[DFT-PBEsol] tetragonal BaTiPb2O6 in P4mm: unit cell volume = 145.0 Å³, number of atoms in the cell = 10, volume per atom = 14.50 Å³
[BEEF-vdW] orthorhombic LaZr3 in Cmmm: unit cell volume (Z = 2) = 205.3 Å³